DFT results

PET-MAD-S 1.6 (machine-learned potential) run on ZnTiZrSi [No. 22] finished: volume of the unit cell (16 atoms) = 262.3 Å³